Simulation summary

C6H7ClO3 [P1] by r²SCAN+D3(BJ) => unit-cell volume (Z = 1) 156.6 Å³
cesium tetrachloroferrate(III) [Pnma] by r²SCAN+U+rVV10 => unit cell volume 756.5 Å³, number of atoms in the cell 24